{"formula": "rhombohedral HgNi4O5", "sg": "#166", "xc": "r²SCAN+U", "maximum on-site magnetic moment [μB]": 1.67, "saturation magnetisation μ_0M_s [T]": 0.00, "min(E_non-FM) − EFM [meV per magnetic atom]": -78}
{"formula": "rhombohedral nickel(III) oxide (Ni2O3)", "sg": "#167", "xc": "r²SCAN+U", "maximum on-site magnetic moment [μB]": 1.17, "saturation magnetisation μ_0M_s [T]": 0.51, "modulus of the electron spin polarization P(EF) [%]": 100}
{"formula": "Na2NiO2", "sg": "I4/mmm", "xc": "r²SCAN+U", "maximum on-site magnetic moment [μB]": 1.40, "saturation magnetisation μ_0M_s [T]": 0.00, "min(E_non-FM) − EFM [meV per magnetic atom]": -19}
{"formula": "orthorhombic LuSc2Co4Pd2In3", "sg": "#71", "xc": "DFT-r2SCAN", "maximum on-site magnetic moment [μB]": 1.53, "saturation magnetisation μ_0M_s [T]": 0.00, "modulus of the electron spin polarization P(EF) [%]": 0.00, "min(E_non-FM) − EFM [meV per magnetic atom]": -79.5}
{"formula": "monoclinic Ni2Ir2S5", "sg": "#13", "xc": "r²SCAN+rVV10", "maximum on-site magnetic moment [μB]": 1.20, "saturation magnetisation μ_0M_s [T]": 0.00}
{"formula": "orthorhombic Y3FeC4", "sg": "#71", "xc": "DFT-r2SCAN", "maximum on-site magnetic moment [μB]": 2.68, "saturation magnetisation μ_0M_s [T]": 0.00, "modulus of the electron spin polarization P(EF) [%]": 0.00, "min(E_non-FM) − EFM [meV per magnetic atom]": -143}
{"formula": "tetragonal HfWRu", "sg": "#107", "xc": "DFT-r2SCAN", "maximum on-site magnetic moment [μB]": 0.21, "saturation magnetisation μ_0M_s [T]": 0.04, "modulus of the electron spin polarization P(EF) [%]": 42, "min(E_non-FM) − EFM [meV per magnetic atom]": 4.3}
{"formula": "orthorhombic LuCoAl", "sg": "#38", "xc": "DFT-r2SCAN", "remark": "the magnetic order is undecided", "maximum on-site magnetic moment [μB]": 1.65, "saturation magnetisation μ_0M_s [T]": 0.00, "modulus of the electron spin polarization P(EF) [%]": 0.00, "min(E_non-FM) − EFM [meV per magnetic atom]": -2}
{"formula": "trigonal BiRuTcO6", "sg": "#163", "xc": "DFT-r2SCAN", "maximum on-site magnetic moment [μB]": 1.46, "saturation magnetisation μ_0M_s [T]": 0.00, "min(E_non-FM) − EFM [meV per magnetic atom]": -180}
{"formula": "orthorhombic Ti2Pd2Cu", "sg": "#63", "xc": "DFT-r2SCAN", "remark": "the magnetic order is undecided", "maximum on-site magnetic moment [μB]": 0.08, "saturation magnetisation μ_0M_s [T]": 0.03, "modulus of the electron spin polarization P(EF) [%]": 29, "min(E_non-FM) − EFM [meV per magnetic atom]": 0.0}
{"formula": "Cr3O4", "sg": "I41/amd", "xc": "r²SCAN+U", "remark": "the magnetic order is undecided", "maximum on-site magnetic moment [μB]": 3.02, "saturation magnetisation μ_0M_s [T]": 0.00}
{"formula": "tetragonal Zr2WO6", "sg": "#137", "xc": "r²SCAN+U", "remark": "the magnetic order is undecided", "maximum on-site magnetic moment [μB]": 1.08, "saturation magnetisation μ_0M_s [T]": 0.24, "min(E_non-FM) − EFM [meV per magnetic atom]": 0.0}